{"formula": "Ta2CoSi2", "sg": "C2/m", "xc": "r2SCAN", "net moment per formula unit [μB]": 0.00}
{"formula": "Ca2ZnPN", "sg": "P4/mmm", "xc": "r2SCAN", "net moment per formula unit [μB]": 0.00}
{"formula": "LiLaO2", "sg": "P21/c", "xc": "PBE", "net moment per formula unit [μB]": 0.00}
{"formula": "HfTiZnN", "sg": "P63mc", "xc": "r2SCAN", "net moment per formula unit [μB]": 0.00}
{"formula": "Sc3TiN4", "sg": "R-3m", "xc": "r2SCAN", "net moment per formula unit [μB]": 0.00}
{"formula": "Al2S3 (aluminum sulfide)", "sg": "R-3c", "xc": "r2SCAN+rVV10", "net moment per formula unit [μB]": 0.00}
{"formula": "trigonal antimony triiodide", "xc": "r2SCAN+D4", "net moment per formula unit [μB]": 0.00}
{"formula": "BaZn2", "sg": "Imma", "xc": "r2SCAN+rVV10", "net moment per formula unit [μB]": 0.00}
{"formula": "Sr3YFe4O12", "sg": "Amm2", "xc": "r2SCAN+U", "net moment per formula unit [μB]": 7.21}
{"formula": "Cr6AlP", "sg": "Pm-3", "xc": "r2SCAN", "net moment per formula unit [μB]": 0.00}
{"formula": "Hf4CoSi", "sg": "I422", "xc": "r2SCAN", "net moment per formula unit [μB]": 0.00}
{"formula": "CuVO3", "sg": "Pna21", "xc": "r2SCAN+U", "net moment per formula unit [μB]": 0.00}
{"formula": "La2RhAsTe", "sg": "P63/mmc", "xc": "PBE", "net moment per formula unit [μB]": 0.00}
{"formula": "Co2BeAl", "sg": "Fm-3m", "xc": "PBEsol", "net moment per formula unit [μB]": 0.00}
{"formula": "V4Ir5Al", "sg": "P4/mmm", "xc": "r2SCAN", "net moment per formula unit [μB]": 0.00}
{"formula": "Y7Co3", "sg": "P21", "xc": "r2SCAN", "net moment per formula unit [μB]": 0.00}
{"formula": "CaMnHf2Se6", "sg": "R3", "xc": "r2SCAN", "net moment per formula unit [μB]": 0.00}
{"formula": "Nb2MoWFe8", "sg": "P3m1", "xc": "r2SCAN", "remark": "another spin order may be lower", "net moment per formula unit [μB]": 18.04}
{"formula": "PrRh2Si2", "sg": "I4/mmm", "xc": "HSE06", "remark": "other calculations of this phase find no net moment", "net moment per formula unit [μB]": 2.15}
{"formula": "VMnIrNi", "sg": "Pmmm", "xc": "PBEsol", "remark": "doubtful", "net moment per formula unit [μB]": 1.28}
{"formula": "RuOs3", "sg": "P63/mmc", "xc": "r2SCAN", "net moment per formula unit [μB]": 0.00}
{"formula": "ScTiZnGa", "sg": "F-43m", "xc": "r2SCAN", "net moment per formula unit [μB]": 0.00}
{"formula": "Rb5AgP2", "sg": "P63/mmc", "xc": "r2SCAN", "net moment per formula unit [μB]": 0.00}
{"formula": "Sr2GeTcO6", "sg": "Fm-3m", "xc": "r2SCAN", "net moment per formula unit [μB]": 0.00}